At the GGA-PBEsol level, cubic perovskite SrSiO₃ shows a conventional cell volume of 48.94 Å³ and a number of atoms in the cell of 5. According to GGA-PBE, V₂AlC MAX phase has a conventional cell volume of 96.68 Å³ and a number of formula units Z of 2. At the GGA-PBEsol level, CsMg2Hg2As3 [Pmmm] shows a conventional cell volume (Z = 1) of 211.8 Å³. According to r²SCAN, Ti₂Cu₄GaAl [P4/mmm] has a conventional cell volume of 106.5 Å³, a number of formula units Z of 1 and a volume per atom of 13.31 Å³. According to GGA-PBEsol, Cu₃Ni₃Se₅S [P3m1] has a conventional cell volume of 210.4 Å³, a number of formula units Z of 1 and a volume per atom of 17.53 Å³. At the r²SCAN level, CaMg₂Al₂₀ [P3m1] shows a conventional cell volume of 1199 Å³ and a number of formula units Z of 3. At the GGA-PBEsol level, YScPd2 [P4/mmm] shows a conventional cell volume (Z = 1) of 76.08 Å³. According to r²SCAN+rVV10, Ti₂BN [Cmcm] has a conventional cell volume (Z = 4) of 160.6 Å³. According to r²SCAN, TaNi5 [Cmmm] has a conventional cell volume (Z = 2) of 137.9 Å³. According to r²SCAN, LaY2SbN [Cmcm] has a conventional cell volume (20 atoms) of 479.0 Å³. According to GGA-PBEsol, polar orthorhombic ZrO₂ has a conventional cell volume of 134.8 Å³ and a number of atoms in the cell of 12. At the r²SCAN level, Ce₂Zn [C2/c] shows a conventional cell volume (12 atoms) of 293.2 Å³ and a volume per atom of 24.43 Å³. At the r²SCAN+rVV10 level, Sc₂NiZnSi₂ [Pmm2] shows a conventional cell volume of 93.77 Å³ and a number of formula units Z of 1. According to EAM (force field), TaMo [Pm3̄m] has a conventional cell volume (2 atoms) of 33.45 Å³. At the r²SCAN level, Ba₂Zn₃As₂O₂ [I4/mmm] shows a conventional cell volume of 346.0 Å³ and a number of atoms in the cell of 18. According to vdW-DF-cx, Rb2PbO3 [Cmc21] has a conventional cell volume (Z = 4) of 493.5 Å³.